crystal	space group	theory	result
cubic cadmium selenide	F4̄3m	Stillinger-Weber (force field)	unit cell volume 221.4 Å³; number of atoms in the cell 8
NaNiP2	C2/c	DFT-r2SCAN	unit cell volume (Z = 8) 503.4 Å³
Rb₃Mg₂H₇	I4/mmm	DFT-r2SCAN	unit cell volume 379.9 Å³; number of atoms in the cell 24
ZnGaSnSb3	Imm2	SevenNet-0 (machine-learned potential)	unit cell volume 384.1 Å³; number of atoms in the cell 12
ordered Mg₀.₇₅Zn₀.₂₅O	R3̄m	DFT-PBEsol	unit cell volume (hexagonal axes) 228.9 Å³; number of atoms in the cell 24
Ba₃Zr₂O₇	I4/mmm	DFT-r2SCAN	unit cell volume (Z = 2) 386.2 Å³
MgZn₃Si₂O₈	Cm	DFT-r2SCAN	unit cell volume 248.8 Å³; number of formula units Z 2
Co₃Ni₂Ag	P3̄m1	DFT-PBE	unit cell volume 72.65 Å³; number of formula units Z 1
ZnSnO₂	P4mm	rev-vdW-DF2	unit cell volume (4 atoms) 69.07 Å³
SrCaAuSb	I4̄m2	N12-SX	unit cell volume 226.8 Å³; number of formula units Z 2
CaAlBr₆	Fm3̄m	MACE-MPA-0 (machine-learned potential)	unit cell volume (32 atoms) 1292 Å³; volume per atom 40.39 Å³
Ta₂NbN₃	P6̄	DFT (LDA)	unit cell volume (Z = 1) 66.22 Å³